crystal & space group & method & constant-volume heat capacity (Cv, 50 K) [J/(mol K)] & constant-volume heat capacity (Cv, 100 K) [J/(mol K)] & constant-volume heat capacity (Cv, 200 K) [J/(mol K)] & constant-volume heat capacity (Cv, 298 K) [J/(mol K)] & constant-volume heat capacity (Cv, 600 K) [J/(mol K)] & constant-volume heat capacity (Cv, 1000 K) [J/(mol K)] \\
\hline
Ca1 Mg6 O8 V1 & P4/mmm & r2SCAN+U & 13 & 86 & 234 & 306 & 371 & 389 \\